DFT results

Al2Pt2TaV in P-4m2 by PBEsol (remark: without LO-TO splitting) => highest zone-center phonon frequency 340 cm-1